rhombohedral ZnSnF6 (R-3, No. 148), T = 600 K by r2SCAN → cubic anharmonicity of the forces at classical thermal amplitudes as a percentage of the harmonic term 27, four-phonon percentage of the total scattering rate of heat-carrying phonons 21, 100 × κC/(κP + κC) 20
tetragonal Cu2MgI4 (I-42m, No. 121) by HSE06 → volume per atom 34 Å³/atom
TaNbC2 (P4/nmm), (001) surface by r2SCAN (remark: on (001), O next to Ta, H to C and Ta) → kinetic barrier to dissociative adsorption of H2O gas with the r2SCAN meta-GGA 0.01 eV, kinetic barrier to dissociation of surface-bound H2O with the r2SCAN meta-GGA 0.62 eV, transition-state (TS) energy for H2O splitting at the r2SCAN level 0.01 eV
monoclinic Ga2Al2NP3 (C2, No. 5) by PET-OMAD-S (machine-learned potential) → formation energy per atom -0.5 eV per atom